DFT results

Formula; Symmetry; measured; Method; Result
Zn2VO4; Imma; -; r2SCAN+U; "heat capacity at constant volume (50 K) 18.9 J/(mol K); heat capacity at constant volume (100 K) 54.6 J/(mol K); heat capacity at constant volume (200 K) 108.5 J/(mol K); heat capacity at constant volume (298 K) 135.8 J/(mol K); heat capacity at constant volume (600 K) 163.1 J/(mol K); heat capacity at constant volume (1000 K) 170.1 J/(mol K)"
AgGaGeSe4; I-4, tetragonal; -; r2SCAN+rVV10; "heat capacity at constant volume (50 K) 67.2 J/(mol K); heat capacity at constant volume (100 K) 118.3 J/(mol K); heat capacity at constant volume (200 K) 155.4 J/(mol K); heat capacity at constant volume (298 K) 165.2 J/(mol K); heat capacity at constant volume (600 K) 172.2 J/(mol K); heat capacity at constant volume (1000 K) 173.6 J/(mol K)"
Cu3SbS4; Pmn2_1, orthorhombic; -; DFT (r2SCAN); "heat capacity at constant volume (50 K) 60.0 J/(mol K); heat capacity at constant volume (100 K) 116.0 J/(mol K); heat capacity at constant volume (200 K) 168.0 J/(mol K); heat capacity at constant volume (298 K) 184.0 J/(mol K); heat capacity at constant volume (600 K) 195.2 J/(mol K); heat capacity at constant volume (1000 K) 198.4 J/(mol K)"
NaZn13-type BaCu13; -; -; DFT (r2SCAN); "heat capacity at constant volume (50 K) 101 J/(mol K); heat capacity at constant volume (100 K) 234 J/(mol K); heat capacity at constant volume (200 K) 312 J/(mol K); heat capacity at constant volume (298 K) 332 J/(mol K); heat capacity at constant volume (600 K) 344 J/(mol K); heat capacity at constant volume (1000 K) 347 J/(mol K)"
AgSe2O5; C2/c, monoclinic; -; r2SCAN+rVV10; "heat capacity at constant volume (50 K) 39.2 J/(mol K); heat capacity at constant volume (100 K) 76.8 J/(mol K); heat capacity at constant volume (200 K) 127.2 J/(mol K); heat capacity at constant volume (298 K) 154.4 J/(mol K); heat capacity at constant volume (600 K) 184.8 J/(mol K); heat capacity at constant volume (1000 K) 193.6 J/(mol K)"
Y4TeSe5; C2/m; -; r2SCAN+rVV10; "heat capacity at constant volume (50 K) 98 J/(mol K); heat capacity at constant volume (100 K) 183 J/(mol K); heat capacity at constant volume (200 K) 229 J/(mol K); heat capacity at constant volume (298 K) 240 J/(mol K); heat capacity at constant volume (600 K) 247 J/(mol K); heat capacity at constant volume (1000 K) 249 J/(mol K)"
MgO; Fm-3m; heat capacity = 37.15 J/(mol K) (periclase, 298 K); DFT (r2SCAN); "heat capacity at constant volume (50 K) 0.8 J/(mol K); heat capacity at constant volume (100 K) 7.8 J/(mol K); heat capacity at constant volume (200 K) 26.4 J/(mol K); heat capacity at constant volume (298 K) 36.6 J/(mol K); heat capacity at constant volume (600 K) 46.0 J/(mol K); heat capacity at constant volume (1000 K) 48.4 J/(mol K)"
SrTiTeO6; P312; -; DFT (r2SCAN); "heat capacity at constant volume (50 K) 27.9 J/(mol K); heat capacity at constant volume (100 K) 67.5 J/(mol K); heat capacity at constant volume (200 K) 128.7 J/(mol K); heat capacity at constant volume (298 K) 165.6 J/(mol K); heat capacity at constant volume (600 K) 206.1 J/(mol K); heat capacity at constant volume (1000 K) 217.8 J/(mol K)"
YTiGe; I4/mmm, tetragonal; -; DFT (r2SCAN); "heat capacity at constant volume (50 K) 18.6 J/(mol K); heat capacity at constant volume (100 K) 47.7 J/(mol K); heat capacity at constant volume (200 K) 66.3 J/(mol K); heat capacity at constant volume (298 K) 70.8 J/(mol K); heat capacity at constant volume (600 K) 73.8 J/(mol K); heat capacity at constant volume (1000 K) 74.4 J/(mol K)"
WMo2O6; P4_2/mnm, tetragonal; -; r2SCAN+U; "heat capacity at constant volume (50 K) 18.9 J/(mol K); heat capacity at constant volume (100 K) 62.1 J/(mol K); heat capacity at constant volume (200 K) 130.5 J/(mol K); heat capacity at constant volume (298 K) 167.4 J/(mol K); heat capacity at constant volume (600 K) 207.0 J/(mol K); heat capacity at constant volume (1000 K) 217.8 J/(mol K)"
KMgBi; P4/nmm, tetragonal; -; r2SCAN+rVV10; "heat capacity at constant volume (50 K) 34.2 J/(mol K); heat capacity at constant volume (100 K) 56.4 J/(mol K); heat capacity at constant volume (200 K) 69.0 J/(mol K); heat capacity at constant volume (298 K) 72.0 J/(mol K); heat capacity at constant volume (600 K) 74.1 J/(mol K); heat capacity at constant volume (1000 K) 74.7 J/(mol K)"
zinc-blende GaAs; F-43m; heat capacity = 50.6 J/(mol K) (zincblende, 300 K); DFT (r2SCAN); "heat capacity at constant volume (50 K) 13.2 J/(mol K); heat capacity at constant volume (100 K) 29.2 J/(mol K); heat capacity at constant volume (200 K) 42.6 J/(mol K); heat capacity at constant volume (298 K) 46.4 J/(mol K); heat capacity at constant volume (600 K) 49.0 J/(mol K); heat capacity at constant volume (1000 K) 49.6 J/(mol K)"
MgZn3Se4; I-42m, tetragonal; -; DFT (r2SCAN); "heat capacity at constant volume (50 K) 64.0 J/(mol K); heat capacity at constant volume (100 K) 128.0 J/(mol K); heat capacity at constant volume (200 K) 175.2 J/(mol K); heat capacity at constant volume (298 K) 188.0 J/(mol K); heat capacity at constant volume (600 K) 196.8 J/(mol K); heat capacity at constant volume (1000 K) 198.4 J/(mol K)"
NaCu2O2; Pnma; -; DFT (r2SCAN); "heat capacity at constant volume (50 K) 20.0 J/(mol K); heat capacity at constant volume (100 K) 50.0 J/(mol K); heat capacity at constant volume (200 K) 86.0 J/(mol K); heat capacity at constant volume (298 K) 103.0 J/(mol K); heat capacity at constant volume (600 K) 118.5 J/(mol K); heat capacity at constant volume (1000 K) 122.5 J/(mol K)"
Gd6NiTe2; P-62m, hexagonal; -; r2SCAN+rVV10; "heat capacity at constant volume (50 K) 126.0 J/(mol K); heat capacity at constant volume (100 K) 190.8 J/(mol K); heat capacity at constant volume (200 K) 215.1 J/(mol K); heat capacity at constant volume (298 K) 220.5 J/(mol K); heat capacity at constant volume (600 K) 223.2 J/(mol K); heat capacity at constant volume (1000 K) 224.1 J/(mol K)"
CaGa2Sb2O7; R32; -; DFT (r2SCAN); "heat capacity at constant volume (50 K) 56 J/(mol K); heat capacity at constant volume (100 K) 119 J/(mol K); heat capacity at constant volume (200 K) 192 J/(mol K); heat capacity at constant volume (298 K) 233 J/(mol K); heat capacity at constant volume (600 K) 277 J/(mol K); heat capacity at constant volume (1000 K) 292 J/(mol K)"
Mg3HgTe4; P-43m, cubic; -; r2SCAN+rVV10; "heat capacity at constant volume (50 K) 87.2 J/(mol K); heat capacity at constant volume (100 K) 139.2 J/(mol K); heat capacity at constant volume (200 K) 178.4 J/(mol K); heat capacity at constant volume (298 K) 189.6 J/(mol K); heat capacity at constant volume (600 K) 196.8 J/(mol K); heat capacity at constant volume (1000 K) 198.4 J/(mol K)"
AgBi2RuO8; Cmmm; -; DFT (r2SCAN); "heat capacity at constant volume (50 K) 47 J/(mol K); heat capacity at constant volume (100 K) 114 J/(mol K); heat capacity at constant volume (200 K) 203 J/(mol K); heat capacity at constant volume (298 K) 245 J/(mol K); heat capacity at constant volume (600 K) 283 J/(mol K); heat capacity at constant volume (1000 K) 294 J/(mol K)"
TaB2; I4_1/amd, tetragonal; TaB2 (P6/mmm): heat capacity = 48.12 J/(mol K) (298.15 K); DFT (r2SCAN); "heat capacity at constant volume (50 K) 7.5 J/(mol K); heat capacity at constant volume (100 K) 18.6 J/(mol K); heat capacity at constant volume (200 K) 35.7 J/(mol K); heat capacity at constant volume (298 K) 49.5 J/(mol K); heat capacity at constant volume (600 K) 66.6 J/(mol K); heat capacity at constant volume (1000 K) 71.7 J/(mol K)"
MgZnSe2; P3m1, trigonal; -; r2SCAN+rVV10; "heat capacity at constant volume (50 K) 31.2 J/(mol K); heat capacity at constant volume (100 K) 61.2 J/(mol K); heat capacity at constant volume (200 K) 85.6 J/(mol K); heat capacity at constant volume (298 K) 92.8 J/(mol K); heat capacity at constant volume (600 K) 98.0 J/(mol K); heat capacity at constant volume (1000 K) 99.2 J/(mol K)"
Ag2S; P2_12_12, orthorhombic; Ag2S (P21/c): heat capacity = 75.31 J/(mol K) (298.15 K); r2SCAN+rVV10; "heat capacity at constant volume (50 K) 35.4 J/(mol K); heat capacity at constant volume (100 K) 54.3 J/(mol K); heat capacity at constant volume (200 K) 67.5 J/(mol K); heat capacity at constant volume (298 K) 71.4 J/(mol K); heat capacity at constant volume (600 K) 73.8 J/(mol K); heat capacity at constant volume (1000 K) 74.4 J/(mol K)"
InRuO4; P21/c; -; DFT (r2SCAN); "heat capacity at constant volume (50 K) 15.0 J/(mol K); heat capacity at constant volume (100 K) 44.4 J/(mol K); heat capacity at constant volume (200 K) 88.8 J/(mol K); heat capacity at constant volume (298 K) 113.4 J/(mol K); heat capacity at constant volume (600 K) 138.6 J/(mol K); heat capacity at constant volume (1000 K) 145.2 J/(mol K)"
LaCoTeO6; P312, trigonal; -; r2SCAN+U; "heat capacity at constant volume (50 K) 24.3 J/(mol K); heat capacity at constant volume (100 K) 61.2 J/(mol K); heat capacity at constant volume (200 K) 124.2 J/(mol K); heat capacity at constant volume (298 K) 162.9 J/(mol K); heat capacity at constant volume (600 K) 205.2 J/(mol K); heat capacity at constant volume (1000 K) 216.9 J/(mol K)"
open-framework Si (Si24); -; Si (cubic, Fd-3m): heat capacity = 20 J/(mol K) (single crystal); DFT (r2SCAN); "heat capacity at constant volume (50 K) 0.28 k_B per atom; heat capacity at constant volume (100 K) 0.90 k_B per atom; heat capacity at constant volume (200 K) 1.90 k_B per atom; heat capacity at constant volume (298 K) 2.39 k_B per atom; heat capacity at constant volume (600 K) 2.83 k_B per atom; heat capacity at constant volume (1000 K) 2.93 k_B per atom"